We ran DFT-PBE on monoclinic GaScAl2O6 (Cm, monoclinic) and found that its unit cell volume is 205.8 Å³, its number of atoms in the cell is 20 and its volume per atom is 10.29 Å³.
When tetragonal SnZn2GeP4 (I-4, tetragonal) is calculated with HSE12s, the unit cell volume is 342.5 Å³ and the number of formula units Z is 2.